{"formula": "La3CmO7", "sg": "Cmcm", "xc": "r2SCAN meta-GGA", "unit cell volume [Å³]": 710.2, "number of atoms in the cell": 44}
{"formula": "Fr2PuI6", "sg": "Fm-3m", "xc": "r2SCAN+U", "unit cell volume (Z = 4) [Å³]": 1767}
{"formula": "MoAu3", "sg": "Pmmn", "xc": "HSE06 hybrid DFT", "remark": "doubtful", "unit cell volume [Å³]": 140.7, "number of formula units Z": 2}
{"formula": "ZrPt2S3Se3", "sg": "P3m1", "xc": "HSE06+D3", "unit cell volume [Å³]": 192.7, "number of atoms in the cell": 9, "volume per atom [Å³]": 21.41}
{"formula": "CaPb2SnTe3S", "sg": "Pm", "xc": "DFT (PBEsol)", "unit cell volume (8 atoms) [Å³]": 245.5, "volume per atom [Å³]": 30.68}
{"formula": "kesterite Ag2ZnGeS4", "xc": "r2SCAN meta-GGA", "unit cell volume (16 atoms) [Å³]": 343.8}
{"formula": "MoTi2N3", "sg": "I4/mmm", "xc": "r2SCAN meta-GGA", "unit cell volume [Å³]": 116.2, "number of formula units Z": 2}
{"formula": "BaSrTa2O6", "sg": "P4/mmm", "xc": "PET-MAD-S 1.6 (machine-learned potential)", "unit cell volume [Å³]": 133.3, "number of atoms in the cell": 10}
{"formula": "SbAl3N2P2", "sg": "P3m1", "xc": "r2SCAN meta-GGA", "unit cell volume (Z = 1) [Å³]": 125.3}
{"formula": "ZnO", "sg": "R3m", "xc": "SCAN+rVV10", "unit cell volume (hexagonal axes, Z = 9) [Å³]": 211.1}
{"formula": "AlV2O5", "sg": "Fdd2", "xc": "r2SCAN+U", "unit cell volume [Å³]": 734.7, "number of formula units Z": 8}
{"formula": "NaBaTiNbO6", "sg": "Cm", "xc": "HSE06 hybrid DFT", "unit cell volume [Å³]": 252.2, "number of formula units Z": 2, "volume per atom [Å³]": 12.61}
{"formula": "Ruddlesden-Popper Sr3Cr2O7", "sg": "I4/mmm", "xc": "r2SCAN meta-GGA", "unit cell volume [Å³]": 291.1, "number of formula units Z": 2}
{"formula": "Sn3Se3S", "sg": "P21/m", "xc": "r2SCAN+rVV10", "unit cell volume (14 atoms) [Å³]": 366.7, "volume per atom [Å³]": 26.19}
{"formula": "Mg5Au", "sg": "P4/mmm", "xc": "optB88-vdW", "unit cell volume (6 atoms) [Å³]": 127.2}
{"formula": "HgCd2ZnSe4", "sg": "I-42m", "xc": "r2SCAN+rVV10", "unit cell volume [Å³]": 430.1, "number of formula units Z": 2, "volume per atom [Å³]": 26.88}
{"formula": "RbAgHfTe3", "sg": "P21/m", "xc": "DFT (PBE)", "unit cell volume [Å³]": 403.7, "number of atoms in the cell": 12}
{"formula": "AgCu8", "sg": "I4/mmm", "xc": "HSE06 hybrid DFT", "unit cell volume [Å³]": 227.6, "number of atoms in the cell": 18}
{"formula": "Sc3Ir2Ag3", "sg": "P-62m", "xc": "DFT-LDA", "unit cell volume (Z = 1) [Å³]": 137.8}
{"formula": "WMo2O6", "sg": "P42/mnm", "xc": "r2SCAN meta-GGA", "unit cell volume (Z = 2) [Å³]": 197.2}
{"formula": "Mg2SnZnO4", "sg": "P2/m", "xc": "DFT (PBEsol)", "unit cell volume [Å³]": 91.06, "number of atoms in the cell": 8}
{"formula": "Sn2GeSi2", "sg": "C2/m", "xc": "DFT (PBEsol)", "unit cell volume [Å³]": 516.2, "number of atoms in the cell": 20}
{"formula": "Rb2LiCrBr6", "sg": "P-3m1", "xc": "r2SCAN+U+rVV10", "unit cell volume (Z = 1) [Å³]": 289.8}
{"formula": "KLi2ReBr8", "sg": "P-1", "xc": "r2SCAN+rVV10", "unit cell volume (12 atoms) [Å³]": 335.5, "volume per atom [Å³]": 27.96}
{"formula": "Ba2SrZr3O9", "sg": "P3m1", "xc": "DFT (PBEsol)", "unit cell volume [Å³]": 216.7, "number of formula units Z": 1}
{"formula": "Cu2ZnSnSeSTe2", "sg": "Cm", "xc": "r2SCAN meta-GGA", "unit cell volume (Z = 2) [Å³]": 398.8, "volume per atom [Å³]": 24.93}
{"formula": "In2TeS", "sg": "Cm", "xc": "DFT (PBEsol)", "unit cell volume [Å³]": 443.4, "number of formula units Z": 4, "volume per atom [Å³]": 27.71}
{"formula": "Ti4C2As", "sg": "Cmcm", "xc": "r2SCAN meta-GGA", "unit cell volume [Å³]": 359.5, "number of formula units Z": 4}
{"formula": "Ca2H2BrI", "sg": "P4mm", "xc": "r2SCAN+D3(BJ)", "unit cell volume (Z = 1) [Å³]": 127.6}
{"formula": "CdZn3In4Ge4N12", "sg": "P1", "xc": "r2SCAN meta-GGA", "unit cell volume [Å³]": 312.0, "number of formula units Z": 1}
{"formula": "CmAs", "sg": "Fm-3m", "xc": "r2SCAN+rVV10", "unit cell volume (8 atoms) [Å³]": 206.2}
{"formula": "MgLi2SnSe3Te", "sg": "Cm", "xc": "r2SCAN meta-GGA", "unit cell volume (Z = 2) [Å³]": 435.2}